According to r2SCAN+rVV10 shifted to the HSE06 gap, Tl(H2)(SeH) (P2_1/c) has an onset of direct absorption at 1 per μm of 2.97 eV, a calculated onset above band gap of 0.14 eV, an onset of direct absorption at 10 per μm of 3.27 eV, a direct absorption at 589 nm of 0.00 per μm and an efficiency of an ideal solar cell 0.5 μm thick by direct absorption of 4.4 %.
According to r2SCAN+rVV10, SrFI on PtSTe has a binding energy of 10.6 meV/Å², a spacing of 3.92 Å and an interface dipole of -0.101 eV.
At the PBEsol level, D03-ordered triiron aluminide (uniaxial [110] strain of +1.5%, laterally clamped) shows a mean distance to the nearest neighbour of 2.451 Å, a shortest distance from Al to its first shell of neighbours of 2.453 Å and a longest distance from Al to its first shell of neighbours of 2.475 Å.
According to r2SCAN, Co4RhIr (Immm) has a nearest neighbours (Co–Co) of 2.33 Å and a nearest neighbours (Rh–Ir) of 2.57 Å.
At the PET-OMat-S (machine-learned potential) level, Pb3Ge7 (I-4m2) shows a lowest optical phonon at the zone centre (negative if imaginary) of -38.55 cm⁻¹.
According to PBEsol, CsRb2GaF6 (P-1) has a static dielectric constant of 7.
At the r2SCAN level, Li8PuS6 (R-3) shows a sizes of spin moments (with spin-orbit coupling, Pu) of 3.77 μB and a net spin moment (with spin-orbit coupling) of 3.85 μB per formula unit.
At the r2SCAN+U level, La2TiVO6 (P2_1/c) (at a temperature of 600 K) shows a cubic forces at classical thermal displacements percent of harmonic of 21, a four phonon percent of heat carrying phonons scattering of 7 and a tunnelling percent of conductivity of 23.